| formula | space group | system | theory | remark | result |
|---|---|---|---|---|---|
| Li2O4Rb2Si | P-1, no. 2 | Al on the Si site (Al_{Si}) | r2SCAN with HSE06 band edges | - | (+1/0) charge transition level below the CBM 5.57 eV; (0/−1) charge transition level above the VBM 1.52 eV; (0/−1) charge transition level below the CBM 4.21 eV |
| bixbyite indium(III) oxide | Ia-3, no. 206 | Zr on the In site (Zr_{In}), Wyckoff position 24d at (0.28, 0, 0.25) | r2SCAN with HSE06 band edges | further charges may be stable; Its formation energy is below zero at every Fermi level, so either the crystal takes up this defect in bulk, or a competing phase that would limit it isn't listed | (+1/0) charge transition level below the CBM 0.03 eV |